Tl2YNpO8 (Cmmm); r²SCAN; hole effective mass along the a axis: 0.45 mₑ; mh* (∥ c): 1.7 mₑ; b-axis hole mass mh,b: 8.5 mₑ
BaSrPtZn (Amm2); r²SCAN; volume per atom: 30.6 Å^3/atom
4H-silicon carbide (P6_3mc), Cl(C)–V(C) pair; HSE; pairing energy (positive means attraction) for Cl(C)^{3+} + V(C)^{0} -> (Cl(C)-V(C))^{3+}: 1.43 eV; pairing energy (positive means attraction) for Cl(C)^{2+} + V(C)^{0} -> (Cl(C)-V(C))^{2+}: 2.26 eV
Sc2ZrRh3Si3 (Amm2); r²SCAN; 3p-projected electron count per Si site in the occupied bands: 3.0; centre of gravity of the occupied Si 3p states with respect to the Fermi energy: -3.37 eV